Calculated properties

a photodiode's simulation (drift-diffusion, with HSE06's gap and AMSET on r²SCAN's bands) run on orthorhombic MgSiN2 finished: bandwidth-efficiency product (BEP) = 0.00 GHz, QE at 248 nm = 0.00 %